Computed values

crystal & space group & functional & result & experiment \\
\hline
V4Cr3Fe & P4/mmm, no. 123 & r2SCAN & Curie transition temperature 1510 K; mean-field transition temperature TMF 2150 K; paramagnetic Curie temperature θp -4960 K; spin wave (SW) bandwidth WSW 728 meV & - \\
CrZrTiO6 & P42nm, no. 102 & r2SCAN+U & Curie transition temperature 29 K; mean-field transition temperature TMF 37 K; paramagnetic Curie temperature θp 37 K; spin wave (SW) bandwidth WSW 18 meV; spin stiffness D 41 meV Å²; micromagnetic exchange stiffness 0.33 pJ/m & - \\
V2CrRh & P4/mmm, no. 123 & r2SCAN & Curie transition temperature 1590 K; mean-field transition temperature TMF 2320 K; paramagnetic Curie temperature θp -3400 K; spin wave (SW) bandwidth WSW 840 meV & - \\
LiAgRhF6 & P-31c, no. 163 & r2SCAN & Curie transition temperature 172 K; mean-field transition temperature TMF 257 K; paramagnetic Curie temperature θp 251 K; spin wave (SW) bandwidth WSW 599 meV & - \\
YSc2Rh & Pnma, no. 62 & r2SCAN & Curie transition temperature 24 K; mean-field transition temperature TMF 28 K; paramagnetic Curie temperature θp 28 K; spin wave (SW) bandwidth WSW 78 meV & - \\
NiFeV4O12 & C2, no. 5 & r2SCAN+U & Curie transition temperature 4.7 K; mean-field transition temperature TMF 8.7 K; paramagnetic Curie temperature θp 4.9 K; spin wave (SW) bandwidth WSW 4.4 meV; spin stiffness D 3.4 meV Å²; micromagnetic exchange stiffness 0.03 pJ/m & - \\
Ba4AgF10 & R-3m, no. 166 & r2SCAN & Curie transition temperature 1.5 K; mean-field transition temperature TMF 3.2 K; paramagnetic Curie temperature θp 3.2 K; spin wave (SW) bandwidth WSW 2.5 meV & - \\
K2Tl2IrO6 & C2/m, no. 12 & r2SCAN & Curie transition temperature 226 K; mean-field transition temperature TMF 449 K; paramagnetic Curie temperature θp 449 K; spin wave (SW) bandwidth WSW 360 meV & - \\
LaBiMn2O6 & Pmc21 & r2SCAN+U & Curie transition temperature 194 K; mean-field transition temperature TMF 322 K; paramagnetic Curie temperature θp 322 K; spin wave (SW) bandwidth WSW 90 meV & La0.5Bi0.5MnO3 (alloy, perovskite): Curie temperature = 80 K (glassy ferromagnet, short-range order, magnetization) \\
CrZrO4 & P1, no. 1 & r2SCAN+U & Curie transition temperature 23 K; mean-field transition temperature TMF 52 K; paramagnetic Curie temperature θp 50 K; spin wave (SW) bandwidth WSW 36 meV; spin stiffness D 17 meV Å²; micromagnetic exchange stiffness 0.21 pJ/m & - \\
VO2 & C2/m, no. 12 & r2SCAN+U & Curie transition temperature 148 K; mean-field transition temperature TMF 204 K; paramagnetic Curie temperature θp 204 K; spin wave (SW) bandwidth WSW 166 meV; spin stiffness D 195 meV Å²; micromagnetic exchange stiffness 2.4 pJ/m & VO2 (rutile, P42/mnm): Curie-Weiss temperature = -720 K (magnetic susceptibility) \\
Sr2RuTaO6 & Fm-3m, no. 225 & r2SCAN & Curie transition temperature 348 K; mean-field transition temperature TMF 453 K; paramagnetic Curie temperature θp 453 K; spin wave (SW) bandwidth WSW 327 meV & - \\